r2SCAN+rVV10 gives amorphous Sb28Te72 (remark: a learned potential made the glass) a lattice vibrational entropy at room temperature of 6.16 k_B per atom and an E_ZPE of 16.3 meV per atom.
r2SCAN+U predicts that Rb2TlNi3F12 in R-3m has an energy above hull (E_hull) of 21 meV per atom, a D(E_F) of 0.02 per eV per atom, an unenhanced Sommerfeld coefficient γ of 0.9 mJ/(mol K²), a D_calc of 4.69 g/cm^3 and a ΔE_f with SOC of -2.344 eV atom⁻¹.
r2SCAN+rVV10 predicts that BiSe6Ti2 in C2/m has an energy above hull (E_hull) of 92 meV per atom, a cohesive energy of 4.08 eV atom⁻¹, a D(E_F) of 0.36 per eV per atom, an unenhanced Sommerfeld coefficient γ of 7.74 mJ/(mol K²), a D_calc of 5.82 g/cm^3 and a ΔE_f with SOC of -0.871 eV atom⁻¹.
r²SCAN gives antiperovskite AlCTb3 an energy above hull (E_hull) of 0.0 meV per atom, a D(E_F) of 0.15 per eV per atom, an unenhanced Sommerfeld coefficient γ of 1.75 mJ/(mol K²) and a D_calc of 7.26 g/cm^3.
r²SCAN predicts that AsCGeSc4 in I4mm has an energy above hull (E_hull) of 61 meV per atom, a cohesive energy of 5.36 eV atom⁻¹, a D(E_F) of 0.64 per eV per atom, an unenhanced Sommerfeld coefficient γ of 10.57 mJ/(mol K²) and a D_calc of 4.28 g/cm^3.
r²SCAN predicts that P12Rh2Ti in C2/c has a cohesive energy of 4.25 eV atom⁻¹, a D(E_F) of 0.15 per eV per atom, an unenhanced Sommerfeld coefficient γ of 5.2 mJ/(mol K²) and a D_calc of 4.39 g/cm^3.
r²SCAN gives NiPr3 in Pnma an energy above hull (E_hull) of 0.0 meV per atom, a D(E_F) of 0.93 per eV per atom, an unenhanced Sommerfeld coefficient γ of 8.76 mJ/(mol K²), a D_calc of 6.75 g/cm^3 and a net magnetic moment excluding 4f moments of 0.20 μB per formula unit.
PBEsol+DMFT predicts that Mo2Mn3Si in R-3m has a Sommerfeld coefficient of 65.52 mJ/(mol K²).